Computed values

## BaSr2O3 [Immm], point defect O_i
hybrid DFT (HSE06) results
remark: further charges may be stable
transition level above valence band (0/-2): 2.45 eV
transition level below conduction band (0/-2): 1.48 eV